formula	symmetry	theory	result
HgTa4Se	P4mm	r2SCAN+rVV10	unit cell volume (Z = 1) 114.4 Å³
NiPtAl2	Fm-3m	GGA-PBE	unit cell volume (16 atoms) 216.2 Å³
TiSiO4 (titanium orthosilicate)	Cmmm	GGA-PBE	unit cell volume (Z = 2) 112.7 Å³; volume per atom 9.391 Å³
VMg2O3	Immm	r2SCAN+U	unit cell volume (Z = 2) 114.8 Å³; volume per atom 9.570 Å³
In4AgZr5	P4/mmm	r²SCAN	unit cell volume 214.8 Å³; number of atoms in the cell 10
TiLa2SrO6	R-3	r²SCAN	unit cell volume (hexagonal axes, 30 atoms) 441.7 Å³
MgRbSbCl6	P312	PET-OMat-S (machine-learned potential)	unit cell volume 295.5 Å³; number of atoms in the cell 9; volume per atom 32.84 Å³
BaPt	P6_3/mmc	r²SCAN	unit cell volume (Z = 2) 121.5 Å³